| Crystal | Symmetry | Case | Functional | Remark | Result |
|---|---|---|---|---|---|
| Mg3MoN4 | Pmn21, No. 31 | lithium on the magnesium site (Li(Mg)), Wyck. 2a, frac. coords. 0 0.16 0 | r2SCAN with HSE06 band edges | further charges may be stable | unpaired electrons (charge 0) 1; unpaired electrons (charge -1) 0.00 |
| Ag2BeSnS4 | I-4 | Al on Be's site | r2SCAN with HSE06 band edges | further charges may be stable | unpaired electrons (charge +1) 0.00; unpaired electrons (charge 0) 1 |
| Tb3CuSiSe7 | P63 | N on Se's site, site 6c at 0.1 0.58 0.74 | r2SCAN with HSE06 band edges | further charges may be stable | unpaired electrons (charge 0) 1; unpaired electrons (charge -1) 0.00 |
| SrS3 | P-421m, No. 113 | bromine on the sulfur site (Br(S)), 4e (0.18, 0.68, 0.47) | r2SCAN with HSE06 band edges | - | unpaired electrons (charge +1) 0.00; unpaired electrons (charge 0) 1; unpaired electrons (charge -1) 0.00 |
| HgZnS2 | Cm, No. 8 | iron on the zinc site (Fe(Zn)), Wyck. 2a, frac. coords. 0.49 0 0.48 | r2SCAN with HSE06 band edges | further charges may be stable | unpaired electrons (charge +1) 5; unpaired electrons (charge 0) 4 |
| Zr3TiO8 | I-42m, No. 121 | titanium self-interstitial (Ti(i)) | r2SCAN with HSE06 band edges | further charges may be stable | unpaired electrons (charge +5) 1; unpaired electrons (charge +4) 0.00; unpaired electrons (charge +3) 1; unpaired electrons (charge +2) 0.00; unpaired electrons (charge +1) 1; unpaired electrons (charge 0) 0.00 |
| Sr3WN4 | Pmn21 | N vacancy, site 2a at 0 0.82 0.14 | r2SCAN with HSE06 band edges | further charges may be stable | unpaired electrons (charge +1) 0.00; unpaired electrons (charge 0) 1 |
| Li2O2 | C2/m, No. 12 | hydrogen at an interstitial site (H(i)) | r2SCAN with HSE06 band edges | further charges may be stable | unpaired electrons (charge 0) 1; unpaired electrons (charge -1) 0.00 |
| Be2TeSe | I-42d | As on Se's site | r2SCAN with HSE06 band edges | - | unpaired electrons (charge 0) 1; unpaired electrons (charge -1) 0.00 |
| Sc2SeS2 | Immm, No. 71 | iron on the scandium site (Fe(Sc)) | r2SCAN with HSE06 band edges | - | unpaired electrons (charge +1) 4; unpaired electrons (charge 0) 5; unpaired electrons (charge -1) 4 |
| Bi2(SeO3)2(SeO4) | C2/c | Cl on O's site, site 8f at 0.21 0.4 0.02 | r2SCAN with HSE06 band edges | - | unpaired electrons (charge +1) 0.00; unpaired electrons (charge 0) 1; unpaired electrons (charge -1) 0.00 |
| AgMgVO4 | Pnma | Si on V's site | r2SCAN with HSE06 band edges | further charges may be stable | unpaired electrons (charge 0) 1; unpaired electrons (charge -1) 0.00 |
| wurtzite BeSe | - | lithium on the beryllium site (Li(Be)) | r2SCAN with HSE06 band edges | further charges may be stable | unpaired electrons (charge 0) 1; unpaired electrons (charge -1) 0.00 |
| Ba3Hf2O7 | I4/mmm, No. 139 | potassium on the barium site (K(Ba)), 4e (0, 0, 0.19) | r2SCAN with HSE06 band edges | - | unpaired electrons (charge +1) 0.00; unpaired electrons (charge 0) 1; unpaired electrons (charge -1) 0.00 |
| InGa7N8 | Cm, No. 8 | nitrogen-on-gallium antisite (N(Ga)), at (0.34, 0.25, 0.17) on the 4b Wyckoff position | r2SCAN with HSE06 band edges | further charges may be stable | unpaired electrons (charge +2) 0.00; unpaired electrons (charge +1) 1; unpaired electrons (charge 0) 0.00; unpaired electrons (charge -1) 1 |
| Li5ReO6 | C2/m, No. 12 | rhenium vacancy defect (v(Re)) | r2SCAN with HSE06 band edges | - | unpaired electrons (charge +3) 0.00; unpaired electrons (charge +2) 1; unpaired electrons (charge +1) 0.00; unpaired electrons (charge 0) 1; unpaired electrons (charge -1) 0.00; unpaired electrons (charge -2) 1 |
| SrCaSn | Pnma, No. 62 | manganese on the calcium site (Mn(Ca)) | r2SCAN with HSE06 band edges | - | unpaired electrons (charge 0) 5 |
| MgZn2O3 | Imm2 | Cr on Mg's site | r2SCAN with HSE06 band edges | further charges may be stable | unpaired electrons (charge +2) 2; unpaired electrons (charge +1) 3; unpaired electrons (charge 0) 4 |
| Al4TiO8 | C2/m, No. 12 | aluminum self-interstitial (Al(i)) | r2SCAN with HSE06 band edges | further charges may be stable | unpaired electrons (charge +3) 0.00; unpaired electrons (charge +2) 1 |
| ZnGaON | Pca21 | N on O's site | r2SCAN with HSE06 band edges | - | unpaired electrons (charge 0) 1; unpaired electrons (charge -1) 0.00 |
| Ba2ZnGe2O7 | P-421m | N on O's site, site 2c at 0 0.5 0.84 | r2SCAN with HSE06 band edges | - | unpaired electrons (charge +2) 1; unpaired electrons (charge +1) 0.00; unpaired electrons (charge 0) 1; unpaired electrons (charge -1) 0.00 |
| BaTi2F10 | C2/c, No. 15 | yttrium on the barium site (Y(Ba)) | r2SCAN with HSE06 band edges | further charges may be stable | unpaired electrons (charge +1) 0.00; unpaired electrons (charge 0) 1 |
| tetragonal LaOF | - | nitrogen on the oxygen site (N(O)) | r2SCAN with HSE06 band edges | - | unpaired electrons (charge +2) 1; unpaired electrons (charge +1) 0.00; unpaired electrons (charge 0) 1; unpaired electrons (charge -1) 0.00 |
| Y3ScO6 | Cmc21, No. 36 | yttrium self-interstitial (Y(i)) | r2SCAN with HSE06 band edges | further charges may be stable | unpaired electrons (charge +3) 0.00; unpaired electrons (charge +2) 1; unpaired electrons (charge +1) 0.00 |